Simulation summary

Gd2Pt5Si2 [P4/mmm] by optB86b-vdW+U -> conventional cell volume 157.0 Å³, number of formula units Z 1
NiZn₄ [No. 87] by DFT (r2SCAN) -> conventional cell volume 128.4 Å³, number of atoms in the cell 10
KAcTe₂O₈ [No. 12] by DFT (r2SCAN) -> conventional cell volume (48 atoms) 739.2 Å³, volume per atom 15.40 Å³
Hf3Co [P4/mmm] by DFT-PBEsol -> conventional cell volume (Z = 1) 72.40 Å³